Formula & Space group & Theory & Result \\
\hline
Ag$_2$NiCuAl$_6$ & Amm2 & r2SCAN & volume of the conventional unit cell (Z = 2) 297.8 Å³; volume per atom 14.89 Å³ \\
Tl2TiCl2Br4 & C2/m & r2SCAN & conventional cell volume 532.9 Å³; number of formula units Z 2 \\
LaAsP$_4$ & P2$_1$/m & r2SCAN & unit cell volume 277.0 Å³; number of atoms in the cell 12 \\
CoCu & Cmmm & LDA & volume of the conventional unit cell 42.20 Å³; number of atoms in the cell 4 \\
Sr2Cu2SiGe & P-6m2 & mBEEF & unit-cell volume 139.2 Å³; number of formula units Z 1 \\
BaSrFe$_2$O$_5$ & C2 & r²SCAN+rVV10 & cell volume (Z = 2) 271.6 Å³; volume per atom 15.09 Å³ \\
Ag$_4$OSe & P4mm & MACE-MPA-0 (machine-learned potential) & cell volume V 138.6 Å³; number of formula units Z 1 \\
LaCoSn & C2/m & r2SCAN & cell volume V (Z = 4) 280.6 Å³ \\
ordered Ca$_{13}$Te$_{0.5}$S$_{13.5}$ & I4/mmm & r2SCAN & volume of the conventional unit cell 2519 Å³; number of atoms in the cell 108 \\
Mg$_2$Ag$_2$PdSn & Cm & r2SCAN & conventional cell volume 214.7 Å³; number of atoms in the cell 12; volume per atom 17.89 Å³ \\
Cr$_4$Ru & I4/m & PBEsol & unit cell volume 116.3 Å³; number of formula units Z 2 \\
gold(I) chloride & P4$_2$/ncm & optB88-vdW & conventional cell volume (8 atoms) 200.8 Å³; volume per atom 25.10 Å³ \\
Zr5Au4In & P4/mmm & r2SCAN & unit cell volume 200.6 Å³; number of atoms in the cell 10; volume per atom 20.06 Å³ \\
CdSr$_2$RhO$_5$ & Immm & PET-MAD-S 1.6 (machine-learned potential) & cell volume (18 atoms) 255.9 Å³; volume per atom 14.22 Å³ \\
VZn$_2$ & P6/mmm & r²SCAN+D4 & unit cell volume 42.45 Å³; number of atoms in the cell 3 \\
Cd$_3$Zn$_2$STe$_4$ & R3m & r²SCAN+rVV10 & conventional cell volume (hexagonal axes) 902.4 Å³; number of formula units Z 3 \\
VGeO4 & I-4 & PBEsol & volume of the unit cell (12 atoms) 219.6 Å³ \\
Mg2VO4 & C2/m & r2SCAN & unit cell volume (14 atoms) 158.9 Å³; volume per atom 11.35 Å³ \\
Zn2TiTe4 & Pnnm & r²SCAN+rVV10 & cell volume (Z = 2) 384.4 Å³; volume per atom 27.46 Å³ \\
Cu$_2$CdIn$_2$Se$_5$ & Cm & MACE-MPA-0+D3(BJ) (machine-learned potential) & unit-cell volume (20 atoms) 504.4 Å³ \\
Sc3Br2ClI6 & Cm & PET-OMat-S+D3(BJ) (machine-learned potential) & volume of the conventional unit cell 978.1 Å³; number of formula units Z 2 \\
ordered NaAl$_{0.5}$Ga$_{0.5}$S$_2$ & I-4 & MS-PBEl & conventional cell volume 374.4 Å³; number of atoms in the cell 16 \\
Sr$_2$GaTcO$_6$ & Fm-3m & r2SCAN & volume of the conventional unit cell (40 atoms) 477.6 Å³ \\
Mg2CdZnO4 & P3m1 & r2SCAN & unit cell volume 102.9 Å³; number of formula units Z 1; volume per atom 12.87 Å³ \\
LaBiAl$_2$O$_6$ & P4$_2$/mcm & SevenNet-l3i5+D3(BJ) (machine-learned potential) & unit cell volume (20 atoms) 216.5 Å³; volume per atom 10.83 Å³ \\
KTlSiS$_3$ & C2/m & r²SCAN+rVV10 & volume of the unit cell 635.0 Å³; number of formula units Z 4 \\
vacancy-ordered double perovskite rubidium hexachlorostannate & Fm-3m & PBEsol & unit cell volume (36 atoms) 1020 Å³ \\
RbHg$_2$O$_2$ & P-1 & r2SCAN & conventional cell volume (Z = 2) 227.2 Å³; volume per atom 22.72 Å³ \\
Pb$_2$GeSi$_5$ & Cmm2 & r2SCAN & unit cell volume 395.0 Å³; number of formula units Z 2; volume per atom 24.69 Å³ \\
Ni$_3$AgBi & P-6m2 & PBE & conventional cell volume 81.86 Å³; number of atoms in the cell 5; volume per atom 16.37 Å³ \\
4H-germanium & P6$_3$/mmc & PET-MAD-S 1.6 (machine-learned potential) & conventional cell volume 184.1 Å³; number of atoms in the cell 8 \\
Ti$_2$Pd$_3$ & Cmcm & PBE & unit cell volume (Z = 4) 314.8 Å³; volume per atom 15.74 Å³ \\